Within r²SCAN, Y2Rh2Au (space group P4/mbm, #127) is found to have an ε_2^inter(3 eV) of 13 and an ε_2^inter(5 eV) of 6.5.

Within SCAN, TaPtAl (space group F-43m) (-2.4% uniaxial strain along [110]) is found to have a calculated smallest direct gap of 0.425 eV.

wolframite-type MnMoO4 (at T = 300 K) was studied in r2SCAN+U, where its lattice thermal conductivity along the a axis equals 4.5 W m⁻¹ K⁻¹, its κ_lat (b axis) equals 2.7 W m⁻¹ K⁻¹ and its c-axis phonon thermal conductivity k_ph equals 7.1 W m⁻¹ K⁻¹.

a film of InOF(101) on ZrCoBi(110) was studied in r2SCAN+rVV10 with HSE06 band edges, where its E_v(InOF) - E_v(ZrCoBi) equals -2.83 eV and its E_c(InOF) - E_c(ZrCoBi) equals -0.981 eV.

Within r²SCAN, ZrTi2Co9 (space group R-3m, #166) is found to have a formation enthalpy of -0.2 eV/atom.

Sr2Cu(PO4)2 (space group C2/m, #12) was studied in r²SCAN, where its bulk modulus B equals 74 GPa.

Hf4CuAg3Ge8 (space group I-42m, #121) was studied in PET-OMAD-S (machine-learned potential), where its formation enthalpy equals -0.4 eV/atom.

Within r²SCAN, La2MgAlO6 (space group R-3, #148) is found to have a CIELAB lightness L* of 26, an a* of 4, a b* (CIELAB color) of -11 and a CIE 1976 a,b chroma of 11.

Within r2SCAN + SOC, CB electrons in CsCl-type HfRu (remark: The undoped crystal's own electrons and holes change the coefficient by 10 μV/K or more up to 10²¹ per cm³ at 300 K, up to 10²¹ at 600 K and up to 10²¹ at 900 K, and the second set's often at heavier doping and lower temperature too. Those values, of which some even have their sign reversed, hang on the overlap, and on giving electrons and holes the same relaxation time) is found to have a S (900 K, doping 1e+18 cm⁻³) of 10 μV K⁻¹, a S (900 K, doping 1e+19 cm⁻³) of 10 μV K⁻¹, a S (900 K, doping 1e+20 cm⁻³) of 10 μV K⁻¹ and a S (900 K, doping 1e+21 cm⁻³) of 3 μV K⁻¹.

Within r2SCAN with HSE06 band edges, a vacant B site in YAB (YAl3(BO3)4) (space group R32, #155) (lattice site 9e (0.56, 0, 0.5), growth environment where the defect forms most readily) (remark: further charges may be stable) is found to have an energy of formation for net charge +2 with the electron chemical potential at the VBM of 1.76 eV, an energy of formation for net charge +1 with the electron chemical potential at the VBM of 2.67 eV, an energy of formation for net charge 0 with the electron chemical potential at the VBM of 5.25 eV, an energy of formation for net charge -1 with the electron chemical potential at the VBM of 7.31 eV, an energy of formation for net charge -2 with the electron chemical potential at the VBM of 10.79 eV and an energy of formation for net charge -3 with the electron chemical potential at the VBM of 14.53 eV.

Cs2EuCl4 (space group I4/mmm) was studied in r2SCAN+rVV10, where its effective mass of conduction electrons within the a–b plane equals 0.42 m_e and its electron effective mass along c equals 0.89 m_e.

ordered AlTa0.25Nb0.75O4 (space group Pm, #6) was studied in r²SCAN, where its modulus of rigidity equals 83.7 GPa and its Young's modulus equals 220 GPa.

Within GGA-PBEsol, MgCoGa (space group Imma, #74) is found to have a bulk modulus B of 113 GPa.

Within r²SCAN, ordered Hf0.25Zr0.75O2 (space group C222, #21) is found to have a density of 5.637 g/cc, an average nearest-neighbor distance of 2.065 angstrom, a cell parameter a of 5.665 angstrom, a b-axis lattice constant of 10.65 angstrom, a lattice parameter c of 5.665 angstrom and a mean bond length between the Zr site and its 6 nearest neighbours of 2.100 angstrom.

Al5B2P5As2 (space group Imm2, #44) was studied in GGA-PBEsol, where its formation enthalpy equals -0.3 eV/atom.

Sr2Hf3O8 (space group C2/m) (at 1.5 GPa) was studied in r²SCAN, where its mean atomic volume equals 15 Å³ per atom.